Computed values

crystal & symmetry & case & theory & remark & result \\
\hline
Li2BaMg2Si2 & R-3m & electron transport & r²SCAN + SOC & The undoped crystal's own electrons and holes change the coefficient by 10 μV/K or more up to 10²⁰ per cm³ at 300 K, up to 10²⁰ at 600 K and up to 10²⁰ at 900 K, and the second set's often at heavier doping and lower temperature too. Those values hang on the overlap, and on giving electrons and holes the same relaxation time. r2SCAN can close a real gap. HSE06 gives these bands no gap & Seebeck coefficient S at T = 600 K and doping concentration 1e+18 cm⁻³ -27 μV K⁻¹; Seebeck coefficient S at T = 600 K and doping concentration 1e+19 cm⁻³ -30 μV K⁻¹; Seebeck coefficient S at T = 600 K and doping concentration 1e+20 cm⁻³ -62 μV K⁻¹; Seebeck coefficient S at T = 600 K and doping concentration 1e+21 cm⁻³ -57 μV K⁻¹ \\
Ni2In-type CaF2 & P63/mmc & holes & HSE06 + SOC & - & Seebeck coefficient S at T = 600 K and doping concentration 1e+18 cm⁻³ 775 μV K⁻¹; Seebeck coefficient S at T = 600 K and doping concentration 1e+19 cm⁻³ 577 μV K⁻¹; Seebeck coefficient S at T = 600 K and doping concentration 1e+20 cm⁻³ 381 μV K⁻¹; Seebeck coefficient S at T = 600 K and doping concentration 1e+21 cm⁻³ 199 μV K⁻¹ \\
Ba4Sn3O10 & I4/mmm & hole carriers & r²SCAN + SOC & - & Seebeck coefficient S at T = 600 K and doping concentration 1e+18 cm⁻³ 827 μV K⁻¹; Seebeck coefficient S at T = 600 K and doping concentration 1e+19 cm⁻³ 629 μV K⁻¹; Seebeck coefficient S at T = 600 K and doping concentration 1e+20 cm⁻³ 430 μV K⁻¹; Seebeck coefficient S at T = 600 K and doping concentration 1e+21 cm⁻³ 231 μV K⁻¹ \\
BaAl2O4 & P6_322 & electron transport & r²SCAN + SOC & - & Seebeck coefficient S at T = 600 K and doping concentration 1e+18 cm⁻³ -487 μV K⁻¹; Seebeck coefficient S at T = 600 K and doping concentration 1e+19 cm⁻³ -292 μV K⁻¹; Seebeck coefficient S at T = 600 K and doping concentration 1e+20 cm⁻³ -122 μV K⁻¹ \\
Sr(AsF6)F & P-1 & holes & r²SCAN + SOC & - & Seebeck coefficient S at T = 600 K and doping concentration 1e+18 cm⁻³ 747 μV K⁻¹; Seebeck coefficient S at T = 600 K and doping concentration 1e+19 cm⁻³ 548 μV K⁻¹; Seebeck coefficient S at T = 600 K and doping concentration 1e+20 cm⁻³ 350 μV K⁻¹; Seebeck coefficient S at T = 600 K and doping concentration 1e+21 cm⁻³ 150 μV K⁻¹ \\
Ba3InB9O18 & P63/m & electrons & r²SCAN + SOC & - & Seebeck coefficient S at T = 600 K and doping concentration 1e+18 cm⁻³ -514 μV K⁻¹; Seebeck coefficient S at T = 600 K and doping concentration 1e+19 cm⁻³ -318 μV K⁻¹; Seebeck coefficient S at T = 600 K and doping concentration 1e+20 cm⁻³ -134 μV K⁻¹ \\
BaSn2 & P-3m1 & electron transport & r²SCAN + SOC & The undoped crystal's own electrons and holes change the coefficient by 10 μV/K or more up to 10²⁰ per cm³ at 300 K, up to 10²⁰ at 600 K and up to 10²⁰ at 900 K, and the second set's often at heavier doping and lower temperature too. Those values, of which some even have their sign reversed, hang on the overlap, and on giving electrons and holes the same relaxation time. r2SCAN can close a real gap. HSE06 gives these bands no gap & Seebeck coefficient S at T = 600 K and doping concentration 1e+18 cm⁻³ 17 μV K⁻¹; Seebeck coefficient S at T = 600 K and doping concentration 1e+19 cm⁻³ 2 μV K⁻¹; Seebeck coefficient S at T = 600 K and doping concentration 1e+20 cm⁻³ -119 μV K⁻¹; Seebeck coefficient S at T = 600 K and doping concentration 1e+21 cm⁻³ -81 μV K⁻¹ \\
MgZnS2 & Cm & electron transport & r²SCAN + SOC & - & Seebeck coefficient S at T = 600 K and doping concentration 1e+18 cm⁻³ -403 μV K⁻¹; Seebeck coefficient S at T = 600 K and doping concentration 1e+19 cm⁻³ -213 μV K⁻¹; Seebeck coefficient S at T = 600 K and doping concentration 1e+20 cm⁻³ -71 μV K⁻¹ \\
beta-Ga2Se3 & - & hole carriers & HSE06 + SOC & - & Seebeck coefficient S at T = 600 K and doping concentration 1e+18 cm⁻³ 607 μV K⁻¹; Seebeck coefficient S at T = 600 K and doping concentration 1e+19 cm⁻³ 410 μV K⁻¹; Seebeck coefficient S at T = 600 K and doping concentration 1e+20 cm⁻³ 226 μV K⁻¹; Seebeck coefficient S at T = 600 K and doping concentration 1e+21 cm⁻³ 90 μV K⁻¹ \\
Y3AsO7 & Cmcm & hole carriers & r²SCAN + SOC & - & Seebeck coefficient S at T = 600 K and doping concentration 1e+18 cm⁻³ 663 μV K⁻¹; Seebeck coefficient S at T = 600 K and doping concentration 1e+19 cm⁻³ 465 μV K⁻¹; Seebeck coefficient S at T = 600 K and doping concentration 1e+20 cm⁻³ 271 μV K⁻¹; Seebeck coefficient S at T = 600 K and doping concentration 1e+21 cm⁻³ 107 μV K⁻¹ \\
SNAS (Sr3Al3NbSi2O14) & - & hole carriers & HSE06 + SOC & - & Seebeck coefficient S at T = 600 K and doping concentration 1e+18 cm⁻³ 785 μV K⁻¹; Seebeck coefficient S at T = 600 K and doping concentration 1e+19 cm⁻³ 586 μV K⁻¹; Seebeck coefficient S at T = 600 K and doping concentration 1e+20 cm⁻³ 388 μV K⁻¹; Seebeck coefficient S at T = 600 K and doping concentration 1e+21 cm⁻³ 185 μV K⁻¹ \\
RbMgBO3 & P2_13 & electron transport & HSE06 + SOC & - & Seebeck coefficient S at T = 600 K and doping concentration 1e+18 cm⁻³ -494 μV K⁻¹; Seebeck coefficient S at T = 600 K and doping concentration 1e+19 cm⁻³ -299 μV K⁻¹; Seebeck coefficient S at T = 600 K and doping concentration 1e+20 cm⁻³ -125 μV K⁻¹ \\
BaSnF6 & R-3 & hole carriers & r²SCAN + SOC & The holes are so heavy that they may hop rather than move in bands, which the calculation assumes & Seebeck coefficient S at T = 600 K and doping concentration 1e+18 cm⁻³ 935 μV K⁻¹; Seebeck coefficient S at T = 600 K and doping concentration 1e+19 cm⁻³ 737 μV K⁻¹; Seebeck coefficient S at T = 600 K and doping concentration 1e+20 cm⁻³ 538 μV K⁻¹; Seebeck coefficient S at T = 600 K and doping concentration 1e+21 cm⁻³ 340 μV K⁻¹ \\
Cd3ZnO4 & P-43m & electrons & r²SCAN + SOC & The undoped crystal's own electrons and holes change the coefficient by 10 μV/K or more up to 10¹⁸ per cm³ at 600 K and up to 10¹⁹ at 900 K, and the second set's often at heavier doping and lower temperature too. Those values hang on the gap, and on giving electrons and holes the same relaxation time. r2SCAN usually makes a gap too narrow. HSE06 gives these bands a gap of 1.21 eV & Seebeck coefficient S at T = 600 K and doping concentration 1e+18 cm⁻³ -128 μV K⁻¹; Seebeck coefficient S at T = 600 K and doping concentration 1e+19 cm⁻³ -112 μV K⁻¹ \\
Ba2TbSbO6 & Fm-3m & hole carriers & HSE06 hybrid DFT & - & Seebeck coefficient S at T = 600 K and doping concentration 1e+18 cm⁻³ 814 μV K⁻¹; Seebeck coefficient S at T = 600 K and doping concentration 1e+19 cm⁻³ 616 μV K⁻¹; Seebeck coefficient S at T = 600 K and doping concentration 1e+20 cm⁻³ 418 μV K⁻¹; Seebeck coefficient S at T = 600 K and doping concentration 1e+21 cm⁻³ 221 μV K⁻¹ \\
K2NaInP2 & Ibam & electron transport & r²SCAN + SOC & - & Seebeck coefficient S at T = 600 K and doping concentration 1e+18 cm⁻³ -413 μV K⁻¹; Seebeck coefficient S at T = 600 K and doping concentration 1e+19 cm⁻³ -235 μV K⁻¹; Seebeck coefficient S at T = 600 K and doping concentration 1e+20 cm⁻³ -151 μV K⁻¹; Seebeck coefficient S at T = 600 K and doping concentration 1e+21 cm⁻³ -109 μV K⁻¹ \\
monoclinic Cu2SiS3 & Cc & electron transport & r²SCAN + SOC & - & Seebeck coefficient S at T = 600 K and doping concentration 1e+18 cm⁻³ -556 μV K⁻¹; Seebeck coefficient S at T = 600 K and doping concentration 1e+19 cm⁻³ -367 μV K⁻¹; Seebeck coefficient S at T = 600 K and doping concentration 1e+20 cm⁻³ -224 μV K⁻¹; Seebeck coefficient S at T = 600 K and doping concentration 1e+21 cm⁻³ -122 μV K⁻¹ \\
In2TeSe2 & I4_1md & electron transport & r²SCAN + SOC & - & Seebeck coefficient S at T = 600 K and doping concentration 1e+18 cm⁻³ -384 μV K⁻¹; Seebeck coefficient S at T = 600 K and doping concentration 1e+19 cm⁻³ -198 μV K⁻¹; Seebeck coefficient S at T = 600 K and doping concentration 1e+20 cm⁻³ -85 μV K⁻¹ \\
bismuthinite (Bi2S3) & Pnma & electrons & r²SCAN + SOC & The undoped crystal's own electrons and holes change the coefficient by 10 μV/K or more up to 10¹⁸ per cm³ at 900 K, and the second set's often at heavier doping and lower temperature too. Those values hang on the gap, and on giving electrons and holes the same relaxation time. r2SCAN usually makes a gap too narrow & Seebeck coefficient S at T = 600 K and doping concentration 1e+18 cm⁻³ -563 μV K⁻¹; Seebeck coefficient S at T = 600 K and doping concentration 1e+19 cm⁻³ -365 μV K⁻¹; Seebeck coefficient S at T = 600 K and doping concentration 1e+20 cm⁻³ -173 μV K⁻¹; Seebeck coefficient S at T = 600 K and doping concentration 1e+21 cm⁻³ -48 μV K⁻¹ \\
LuAlO3 & Imma & hole carriers & r²SCAN + SOC & - & Seebeck coefficient S at T = 600 K and doping concentration 1e+18 cm⁻³ 768 μV K⁻¹; Seebeck coefficient S at T = 600 K and doping concentration 1e+19 cm⁻³ 570 μV K⁻¹; Seebeck coefficient S at T = 600 K and doping concentration 1e+20 cm⁻³ 372 μV K⁻¹; Seebeck coefficient S at T = 600 K and doping concentration 1e+21 cm⁻³ 182 μV K⁻¹ \\
Na4P2S6 & C2/m & electron transport & r²SCAN + SOC & - & Seebeck coefficient S at T = 600 K and doping concentration 1e+18 cm⁻³ -582 μV K⁻¹; Seebeck coefficient S at T = 600 K and doping concentration 1e+19 cm⁻³ -385 μV K⁻¹; Seebeck coefficient S at T = 600 K and doping concentration 1e+20 cm⁻³ -206 μV K⁻¹; Seebeck coefficient S at T = 600 K and doping concentration 1e+21 cm⁻³ -74 μV K⁻¹ \\
CaCu2Si2 & I4/mmm & hole carriers & r²SCAN + SOC & The undoped crystal's own electrons and holes change the coefficient by 10 μV/K or more up to 10²¹ per cm³ at 300 K, up to 10²¹ at 600 K and up to 10²¹ at 900 K, and the second set's often at heavier doping and lower temperature too. Those values hang on the overlap, and on giving electrons and holes the same relaxation time. r2SCAN can close a real gap & Seebeck coefficient S at T = 600 K and doping concentration 1e+18 cm⁻³ 3 μV K⁻¹; Seebeck coefficient S at T = 600 K and doping concentration 1e+19 cm⁻³ 3 μV K⁻¹; Seebeck coefficient S at T = 600 K and doping concentration 1e+20 cm⁻³ 3 μV K⁻¹; Seebeck coefficient S at T = 600 K and doping concentration 1e+21 cm⁻³ 2 μV K⁻¹ \\
BiAsS3 & Pnma & hole carriers & HSE06 + SOC & - & Seebeck coefficient S at T = 600 K and doping concentration 1e+18 cm⁻³ 699 μV K⁻¹; Seebeck coefficient S at T = 600 K and doping concentration 1e+19 cm⁻³ 500 μV K⁻¹; Seebeck coefficient S at T = 600 K and doping concentration 1e+20 cm⁻³ 303 μV K⁻¹; Seebeck coefficient S at T = 600 K and doping concentration 1e+21 cm⁻³ 114 μV K⁻¹ \\
BaSr3Sn2 & Pmc2_1 & electron transport & HSE06 + SOC & - & Seebeck coefficient S at T = 600 K and doping concentration 1e+18 cm⁻³ -414 μV K⁻¹; Seebeck coefficient S at T = 600 K and doping concentration 1e+19 cm⁻³ -239 μV K⁻¹; Seebeck coefficient S at T = 600 K and doping concentration 1e+20 cm⁻³ -114 μV K⁻¹; Seebeck coefficient S at T = 600 K and doping concentration 1e+21 cm⁻³ -66 μV K⁻¹ \\
δ-Y2S3 & P2_1/m & electron transport & r²SCAN + SOC & - & Seebeck coefficient S at T = 600 K and doping concentration 1e+18 cm⁻³ -561 μV K⁻¹; Seebeck coefficient S at T = 600 K and doping concentration 1e+19 cm⁻³ -364 μV K⁻¹; Seebeck coefficient S at T = 600 K and doping concentration 1e+20 cm⁻³ -181 μV K⁻¹; Seebeck coefficient S at T = 600 K and doping concentration 1e+21 cm⁻³ -52 μV K⁻¹ \\
VFe4AlSi2 & R-3m & electrons & r²SCAN + SOC & The undoped crystal's own electrons and holes change the coefficient by 10 μV/K or more up to 10¹⁹ per cm³ at 600 K and up to 10²⁰ at 900 K, and the second set's often at heavier doping and lower temperature too. Those values, of which some even have their sign reversed, hang on the gap, and on giving electrons and holes the same relaxation time & Seebeck coefficient S at T = 600 K and doping concentration 1e+18 cm⁻³ 224 μV K⁻¹; Seebeck coefficient S at T = 600 K and doping concentration 1e+19 cm⁻³ -607 μV K⁻¹; Seebeck coefficient S at T = 600 K and doping concentration 1e+20 cm⁻³ -496 μV K⁻¹; Seebeck coefficient S at T = 600 K and doping concentration 1e+21 cm⁻³ -300 μV K⁻¹ \\
CaBi2O5 & Cmcm & electron transport & HSE06 + SOC & - & Seebeck coefficient S at T = 600 K and doping concentration 1e+21 cm⁻³ -1 μV K⁻¹ \\
CuNbO3 & P2_1/c & hole carriers & HSE06 + SOC & - & Seebeck coefficient S at T = 600 K and doping concentration 1e+18 cm⁻³ 784 μV K⁻¹; Seebeck coefficient S at T = 600 K and doping concentration 1e+19 cm⁻³ 585 μV K⁻¹; Seebeck coefficient S at T = 600 K and doping concentration 1e+20 cm⁻³ 387 μV K⁻¹; Seebeck coefficient S at T = 600 K and doping concentration 1e+21 cm⁻³ 192 μV K⁻¹ \\
Ag2ZnSiO4 & I-4 & hole carriers & HSE06 + SOC & - & Seebeck coefficient S at T = 600 K and doping concentration 1e+18 cm⁻³ 837 μV K⁻¹; Seebeck coefficient S at T = 600 K and doping concentration 1e+19 cm⁻³ 639 μV K⁻¹; Seebeck coefficient S at T = 600 K and doping concentration 1e+20 cm⁻³ 441 μV K⁻¹; Seebeck coefficient S at T = 600 K and doping concentration 1e+21 cm⁻³ 244 μV K⁻¹ \\
SiAs2Te4 & R-3m & hole carriers & r²SCAN + SOC & The undoped crystal's own electrons and holes change the coefficient by 10 μV/K or more up to 10²⁰ per cm³ at 300 K, up to 10²⁰ at 600 K and up to 10²¹ at 900 K, and the second set's often at heavier doping and lower temperature too. Those values, of which some even have their sign reversed, hang on the overlap, and on giving electrons and holes the same relaxation time. r2SCAN can close a real gap. HSE06 gives these bands a gap of 0.02 eV & Seebeck coefficient S at T = 600 K and doping concentration 1e+18 cm⁻³ -3 μV K⁻¹; Seebeck coefficient S at T = 600 K and doping concentration 1e+20 cm⁻³ 69 μV K⁻¹; Seebeck coefficient S at T = 600 K and doping concentration 1e+21 cm⁻³ 64 μV K⁻¹ \\
defect zinc blende Si3P4 & - & hole carriers & HSE06 + SOC & - & Seebeck coefficient S at T = 600 K and doping concentration 1e+18 cm⁻³ 726 μV K⁻¹; Seebeck coefficient S at T = 600 K and doping concentration 1e+19 cm⁻³ 528 μV K⁻¹; Seebeck coefficient S at T = 600 K and doping concentration 1e+20 cm⁻³ 332 μV K⁻¹; Seebeck coefficient S at T = 600 K and doping concentration 1e+21 cm⁻³ 150 μV K⁻¹ \\
YBiO4 & P2/c & hole carriers & r²SCAN + SOC & The undoped crystal's own electrons and holes change the coefficient by 10 μV/K or more up to 10¹⁸ per cm³ at 900 K, and the second set's often at heavier doping and lower temperature too. Those values hang on the gap, and on giving electrons and holes the same relaxation time. r2SCAN usually makes a gap too narrow. HSE06 gives these bands a gap of 2.20 eV & Seebeck coefficient S at T = 600 K and doping concentration 1e+18 cm⁻³ 751 μV K⁻¹; Seebeck coefficient S at T = 600 K and doping concentration 1e+19 cm⁻³ 552 μV K⁻¹; Seebeck coefficient S at T = 600 K and doping concentration 1e+20 cm⁻³ 355 μV K⁻¹; Seebeck coefficient S at T = 600 K and doping concentration 1e+21 cm⁻³ 169 μV K⁻¹ \\